Computed values

| crystal | space group | case | method | remark | compression modulus [GPa] |
|---|---|---|---|---|---|
| Sr2Cu(HSeO3)2(SeO3)2 | P-1 | - | r2SCAN+rVV10 | - | 44 |
| TiV3O8 | Cc, monoclinic | - | r2SCAN+U | - | 169 |
| spinel mercury indium sulfide | - | - | r2SCAN+rVV10 | - | 76 |
| Ca2Pt6Si | C2/m, monoclinic | - | GGA-PBEsol | - | 165 |
| V4Pd5 | I4/mmm, tetragonal | - | r²SCAN | - | 165 |
| InSiAs | Imm2, orthorhombic | - | r2SCAN+rVV10 | - | 68 |
| YCoRh2Ga4 | R-3m, rhombohedral | - | r²SCAN | - | 122 |
| NaZr2AsTe2 | P-3m1, trigonal | - | r²SCAN | - | 56 |
| W2MoNiB3 | Cmcm, orthorhombic | - | r²SCAN | - | 342 |
| AlIn3PAsSb2 | Cm | - | MACE-MPA-0 (machine-learned potential) | - | 52 |
| Ac3PbC | Pm-3m | - | r²SCAN | - | 53 |
| Ba2Ir3Pt | C2/m | - | PET-OMat-S (machine-learned potential) | - | 115 |
| CoFeRhO4 | P4122, tetragonal | - | r2SCAN+U | - | 192 |
| HgZn3Se2Te2 | Pm, monoclinic | - | Stillinger-Weber (force field) | - | 62 |
| Na16In4GeTe12 | I23, cubic | - | r²SCAN | - | 20 |
| La3ScS6 | Pnnm, orthorhombic | - | r²SCAN | - | 76 |
| CuMg2GaS4 | I-4, tetragonal | - | r²SCAN | - | 71 |
| Ti5Cu3Al2 | P3m1, trigonal | - | PET-OMat-S (machine-learned potential) | - | 99 |
| BaRh3Sn2 | P6/mmm, hexagonal | - | r²SCAN | - | 114 |
| Au2InSn | P-3m1, trigonal | superlattice with a 2 + 2 repeat | r²SCAN | doubtful: differences from other cells or methods may come from unequal k-meshes, smearings or other settings | 87 |
| Pr3Al4Si6 | P-3m1, trigonal | - | r²SCAN | - | 81 |
| La6In2Al | P-62m, hexagonal | - | r²SCAN | - | 40 |
| RbNa2H3 | Immm, orthorhombic | - | LDA | - | 22 |
| ScRuGe | P-62m, hexagonal | - | r²SCAN | - | 160 |
| NbRh | P4/mmm, tetragonal | - | r²SCAN | - | 238 |
| WRu4Al3 | I4/mmm, tetragonal | - | GGA-PBEsol | - | 252 |
| C12H13N3O | P-1 | - | r2SCAN+rVV10 | - | 12 |
| Fe2Pd5Au2 | C2/m, monoclinic | - | r²SCAN | - | 171 |
| Hf6MnAs2 | P-62m, hexagonal | - | r²SCAN | - | 131 |
| Rb2Zn2OSeS | Cm | - | HISS | - | 33 |
| LaAgO2 | R-3m, rhombohedral | - | r²SCAN | - | 99 |
| CsCu3SeS2 | P42/mmc, tetragonal | - | r²SCAN | - | 66 |